DFT results

With r2SCAN+U shifted to the HSE06 gap, we obtain for Cr<sub>2</sub>FeAgO<sub>8</sub> [P-3m1, trigonal] a refractive index in the long-wavelength limit of 2.30, an ε<sub>inf</sub> of 5.31, a 589 nm refractive index of 2.53, a long-wavelength birefringence of 0.050, a double refraction for 589 nm light of 0.128 and a photon energy hν at the 1 per micron onset of direct absorption of 2.36 eV. Calculations on NbAlBa<sub>2</sub>O<sub>6</sub> [Fm-3m, cubic] (+2.4% uniaxial strain along [111], other dimensions held) with HSE06+BSE yield an E<sub>B</sub> of the lowest-lying direct exciton of 0.770 eV and a refractive index at 589 nm including excitonic effects of 2.261. Calculations on Co<sub>2</sub>SrO<sub>4</sub> [Pmmn, orthorhombic] with r2SCAN+U yield a C44 of 52.4 GPa, a C55 of 111 GPa and a C66 of 27.1 GPa. With r2SCAN+rVV10, we obtain for AlMo<sub>6</sub>Ge [Pm-3, cubic] a volume of 15.0 Å3/atom. With HSE06, we obtain for Ga4TiO8 [C2/m] a net magnetization of 0.00 μB per atom. As measured, SnSe (Pnma) has a band gap of 0.9 eV (approximate). With evGW0, we obtain for alpha-SnSe [Pnma] (on the r2SCAN+rVV10 structure) a calculated band-gap energy of 1.31 eV. Calculations on C<sub>16</sub>H<sub>10</sub>Br<sub>2</sub>F<sub>4</sub>N<sub>2</sub> [P-1, triclinic] with r2SCAN+rVV10 yield a mean Bader charge on carbon atoms of 0.32 e, a mean Bader charge on hydrogen atoms of 0.10 e, a mean Bader charge on nitrogen atoms of -1.35 e, a mean Bader charge on bromine atoms of -0.34 e and a mean Bader charge on fluorine atoms of -0.68 e. Calculations on TaMgCa<sub>2</sub>O<sub>6</sub> [P2<sub>1</sub>/c, monoclinic] with r2SCAN yield a net spin magnetisation including spin-orbit coupling of 1.00 μB per formula unit. With SevenNet-l3i5 (machine-learned potential), we obtain for ScSr<sub>2</sub>O<sub>3</sub>F [P4/nmm, tetragonal] a lowest q = 0 optical phonon frequency ν<sub>opt</sub> (minus sign if imaginary) of 28.32 cm⁻¹. With r2SCAN, we obtain for Cu<sub>4</sub>Dy<sub>4</sub>K<sub>2</sub>Se<sub>9</sub> [C2/m, monoclinic] an average Bader volume of K of 20.6 Å^3, an average Bader volume of Dy of 16.2 Å^3, an average Bader volume of Cu of 14.6 Å^3 and an average Bader volume of Se of 31.9 Å^3. Calculations on Cu<sub>4</sub>Ba<sub>3</sub>Si<sub>4</sub> [C2/m, monoclinic] with r2SCAN yield a calculated band-gap energy of 0.00 eV. With r2SCAN, we obtain for Zn<sub>2</sub>BaO<sub>3</sub> [Immm, orthorhombic] a bulk-to-shear modulus ratio of 2.30, a compressional wave velocity of 5.54 km s⁻¹, a sound velocity v<sub>T</sub> (shear mode) of 2.91 km s⁻¹, a mean acoustic wave velocity of 3.25 km s⁻¹, a characteristic Debye temperature Θ of 409 K and a minimum lattice contribution to the thermal conductivity of 1.1 W m-1 K-1. With r2SCAN, we obtain for Tm3PbC [Pm-3m] a single-axis rms displacement u<sub>rms</sub> (Tm, 298 K) of 0.079 Å, a single-axis rms displacement u<sub>rms</sub> (Pb, 298 K) of 0.083 Å and a single-axis rms displacement u<sub>rms</sub> (C, 298 K) of 0.071 Å. With HSE06 + spin-orbit coupling, we obtain for SnS [Cmcm] an intrinsic Seebeck coefficient at 900 K of -379 μV/K. With HSE06, we obtain for ScAl(BO3)2 [R-3] (temperature: 300) a κ<sub>L</sub> along the highest-κ<sub>L</sub> direction (BTE, HSE06, 300 K) of 21.84 W m-1 K-1, an isotopically pure mean κ<sub>L</sub> at room temperature (HSE06, BTE) of 21.05 W m-1 K-1, a relative contribution of four-phonon processes to the scattering of heat-carrying modes at room temperature, from the Boltzmann transport equation with HSE06 of 3.1 %, a cutoff MFP giving half of the total lattice thermal conductivity at room temperature by the BTE with the HSE06 hybrid functional of 39.7 nm, a κ<sub>ph</sub>(300 K) along a from HSE06 Boltzmann transport calculations of 21.84 W m-1 K-1 and a κ<sub>L</sub> along b at room temperature (BTE, HSE06) of 21.84 W m-1 K-1. With r2SCAN+rVV10 with HSE06 band edges, we obtain for a missing Te atom in SnHgAg<sub>2</sub>Te<sub>3</sub>S [Cm, monoclinic] (site 2a at 0.64 0 0.19, in the growth that favours it most) (remark: further charges may be stable) a defect formation energy with E<sub>F</sub> halfway between the VBM and CBM of 1.32 eV. With r2SCAN, we obtain for MnWP<sub>2</sub> [P6<sub>3</sub>/mmc, hexagonal] (remark: metallic, and in good metals electrons carry most of the heat) a bulk-to-shear modulus ratio of 1.25, a compressional wave velocity of 5.89 km s⁻¹, a sound velocity v<sub>T</sub> (shear mode) of 3.67 km s⁻¹, a mean acoustic wave velocity of 4.04 km s⁻¹, a characteristic Debye temperature Θ of 500 K and a minimum lattice contribution to the thermal conductivity of 1.3 W m-1 K-1. Calculations on CaPdZn [C2/m] with r2SCAN yield an interband part of Im ε(ω) at a photon energy of 0.5 eV of 50, an interband part of Im ε(ω) at a photon energy of 0.75 eV of 39, an interband part of Im ε(ω) at a photon energy of 1 eV of 28, an interband part of Im ε(ω) at a photon energy of 1.25 eV of 20, an interband part of Im ε(ω) at a photon energy of 1.5 eV of 17 and an interband part of Im ε(ω) at a photon energy of 2 eV of 15. Calculations on In<sub>8</sub>AuCu<sub>3</sub> [Pm-3m, cubic] with r2SCAN yield a volume of 21.6 Å3/atom. Calculations on holes in AlMgLa<sub>3</sub>SrO<sub>8</sub> [Amm2, orthorhombic] with HSE06 + spin-orbit coupling yield a thermopower at 600 K for a doping level of 1e+18 cm⁻³ of 769 μV/K, a thermopower at 600 K for a doping level of 1e+19 cm⁻³ of 571 μV/K, a thermopower at 600 K for a doping level of 1e+20 cm⁻³ of 373 μV/K and a thermopower at 600 K for a doping level of 1e+21 cm⁻³ of 181 μV/K. With r2SCAN, we obtain for In on ZnTe(001) an interfacial energy γ of 0.13 J/m^2. With r2SCAN+SOC, we obtain for AlGaPSb [I2<sub>1</sub>2<sub>1</sub>2<sub>1</sub>, orthorhombic] a calculated min. direct gap of 0.668 eV. Calculations on K2Mg2Nb4O13 [C2/m] with r2SCAN yield an enthalpy of formation of -2.88 eV per atom. Calculations on PtNi<sub>3</sub>Te<sub>8</sub> [C2/m, monoclinic] with r2SCAN+rVV10 yield a bulk modulus K of 55 GPa.